Computed values

| Crystal | Space group | Functional | Result |
|---|---|---|---|
| Cl₆PuSb | R3̄, No. 148 | r2SCAN+rVV10 | E above hull 93 meV per atom; cohesive energy Ec 3.51 eV atom⁻¹; volumetric mass density 4.25 g/cm³; formation energy E_f calculated with spin–orbit coupling (SOC) -1.694 eV atom⁻¹ |
| Cl₃La₂N | Ibam, No. 72 | r²SCAN | mh* along b 1.7 m₀; effective mass of holes in the a direction 2.1 m₀; hole effective mass along c 4.2 m₀ |
| WMnAs2 | Pmn21 | r²SCAN | saturation magnetic polarisation Js 0.56 T; spin polarization ratio at the Fermi level -4 % |
| C₂SiTi₂W | P6₃/mmc, No. 194 | WC | density of states within about 0.4 eV of the Fermi energy 0.481 states/eV per atom |